Ag₂SrSiSe₄ [I222], positive charge carriers (holes) | r²SCAN+SOC (remark: The undoped crystal's own electrons and holes change the coefficient by 10 μV/K or more up to 10¹⁸ per cm³ at 900 K, and the second set's often at heavier doping and lower temperature too. Those values hang on the gap, and on giving electrons and holes the same relaxation time. r2SCAN usually makes a gap too narrow. HSE06 gives these bands a gap of 0.97 eV) | thermopower at 300 K for a doping level of 1e+18 cm⁻³: 366 μV/K | thermopower at 300 K for a doping level of 1e+19 cm⁻³: 180 μV/K | thermopower at 300 K for a doping level of 1e+20 cm⁻³: 53 μV/K
ReMnSrBa₂O₈ [R3m] | MGGAC | net spin moment: 0.31 μB/atom
LaB6 [Pm-3m], face: (1 0 0), rich: La | r2SCAN | γ_(100) (most stable termination, La-rich limit): 1.04 J m⁻² | (100) work function (most stable termination, La-rich limit): 2.05 eV
BeHgTe₂ [Pna2₁] | r²SCAN+rVV10 | E_f: -0.30 eV/atom